First-principles data

r2SCAN+rVV10 run on Zn₂GeAs₂I₂ in P-4m2, #115 finished: crystal density = 5.17 g/cm³, E_hull (compound itself excluded from the hull) = 24 meV/atom, atomization energy per atom = 2.74 eV atom⁻¹
r2SCAN+rVV10 run on a-HfO₂-Al₂O₃ (molar ratio 94.2:5.8) (remark: a learned potential made the glass) finished: mass per unit volume = 8.894 g/cm³, Young's modulus (Y) = 141.415 GPa, average cation coordination = 6.176, average nearest-neighbor bond length = 2.079 Å, energy of formation = -3.673 eV atom⁻¹
r2SCAN+rVV10 run on a-S₅₁As₂₈Se₂₁ (remark: a learned potential made the glass) finished: volumetric mass density = 3.25 g/cm³
r2SCAN+rVV10 run on a-Te₅₃Sb₂₈Ge₁₃Ga₆ (remark: a learned potential made the glass) finished: mass per unit volume = 5.757 g/cm³, Young's modulus (Y) = 26.180 GPa, mean coordination = 2.873, average nearest-neighbor bond length = 2.822 Å, energy of formation = -0.019 eV atom⁻¹
r2SCAN meta-GGA run on Ti3WIr2 in P4/mmm (remark: elastically unstable) finished: crystal density = 13 g/cm³
r2SCAN+rVV10 run on a-Al₀.₆₉Hf₀.₃₁O₁.₅₁N₀.₁ (remark: a learned potential made the glass) finished: mass per unit volume = 5.574 g/cm³, Young's modulus (Y) = 162.070 GPa, average cation coordination = 5.017, average nearest-neighbor bond length = 1.922 Å, energy of formation = -3.259 eV atom⁻¹
r2SCAN+rVV10 run on ZrNb₂O₇ in P2₁/c, #14 finished: crystal density = 5.45 g/cm³, E_hull (compound itself excluded from the hull) = 13 meV/atom, atomization energy per atom = 7.13 eV atom⁻¹
r2SCAN+U run on Cu2ZnNiO5 in Pna21 finished: crystal density = 6.11 g/cm³, E_hull (compound itself excluded from the hull) = 11 meV/atom
r2SCAN meta-GGA run on ZnCd₅S₂Te₄ in P3m1, #156 finished: crystal density = 5.420 g/cm³, average nearest-neighbor distance = 2.638 Å, unit-cell edge length a = 4.420 Å, c-axis length = 21.76 Å, mean bond length between the Zn site and its 4 nearest neighbours = 2.604 Å
r2SCAN meta-GGA run on HfTaSi in P4/mbm, #127 finished: crystal density = 12.53 g/cm³, average nearest-neighbor distance = 2.623 Å, unit-cell edge length a = 6.313 Å, c-axis length = 5.157 Å, average bond length from Hf to its 15 closest atoms = 3.091 Å
r2SCAN+rVV10 run on amorphous Ta55Hf27Zr10Nb8 oxide (remark: a learned potential made the glass) finished: mass per unit volume = 7.447 g/cm³, Young's modulus (Y) = 100.421 GPa, average cation coordination = 5.916, average nearest-neighbor bond length = 2.021 Å, energy of formation = -3.237 eV atom⁻¹
r2SCAN meta-GGA run on PrMnRhSi2 in I-4m2 finished: crystal density = 6.78 g/cm³, E_hull (compound itself excluded from the hull) = -16 meV/atom, DOS at the Fermi level = 0.37 per eV per atom
r2SCAN meta-GGA run on YSc₂Pd₃ in P4/mmm, #123 finished: crystal density = 7.22 g/cm³, E_hull (compound itself excluded from the hull) = 19 meV/atom, DOS at the Fermi level = 0.63 per eV per atom
r2SCAN meta-GGA run on Li₂NiSnO₄ in P2/m, #10 finished: crystal density = 5.45 g/cm³, E_hull (compound itself excluded from the hull) = 21 meV/atom, atomization energy per atom = 4.60 eV atom⁻¹
r2SCAN+rVV10 run on Sc4GaTe3 in P2/c finished: crystal density = 5.39 g/cm³, E_hull (compound itself excluded from the hull) = 27 meV/atom, atomization energy per atom = 4.61 eV atom⁻¹, DOS at the Fermi level = 0.36 per eV per atom
r2SCAN meta-GGA run on ordered Mg₀.₈Zn₀.₂Te in I-4m2, #119 finished: crystal density = 4.071 g/cm³, average nearest-neighbor distance = 2.759 Å, unit-cell edge length a = 4.511 Å, c-axis length = 32.09 Å, mean bond length between the Te site and its 4 nearest neighbours = 2.769 Å
r2SCAN meta-GGA run on Co₄₂Fe₃₉B₁₉ metallic glass (remark: a learned potential made the glass) finished: volumetric mass density = 7.87 g/cm³
r2SCAN+rVV10 run on ordered Mg₀.₅Zn₁.₅Ga in Immm, #71 finished: crystal density = 5.99 g/cm³, E_hull (compound itself excluded from the hull) = 39 meV/atom, atomization energy per atom = 2.20 eV atom⁻¹, DOS at the Fermi level = 0.25 per eV per atom
HSE06 hybrid DFT run on KCuF₆ in R-3, #148 finished: crystal density = 3.036 g/cm³, average nearest-neighbor distance = 1.896 Å, c-axis length = 7.146 Å
r2SCAN meta-GGA run on Be3SiO5 in P-1 finished: crystal density = 2.75 g/cm³, E_hull (compound itself excluded from the hull) = 45 meV/atom, atomization energy per atom = 6.30 eV atom⁻¹
r2SCAN+rVV10 run on TlNbO3 in R3m finished: crystal density = 8.40 g/cm³, E_hull (compound itself excluded from the hull) = 48 meV/atom, atomization energy per atom = 5.82 eV atom⁻¹
r2SCAN meta-GGA run on ZnBe₄Se₅ in R3m, #160 finished: crystal density = 4.51 g/cm³, E_hull (compound itself excluded from the hull) = 28 meV/atom, atomization energy per atom = 3.82 eV atom⁻¹
r2SCAN meta-GGA run on Sc₆MnRh₅ in Immm, #71 finished: crystal density = 6.83 g/cm³
r2SCAN meta-GGA run on cubic ZrO2 in Fm-3m finished: crystal density = 6.21 g/cm³, E_hull (compound itself excluded from the hull) = 56 meV/atom, atomization energy per atom = 7.48 eV atom⁻¹ [experiment: density 5.9 g/cm³ (cubic, stabilised with CaO); ZrO2 (monoclinic, P21/c): cohesive energy 7.63 eV per atom (atomization enthalpy at 298 K, thermochemical cycle)]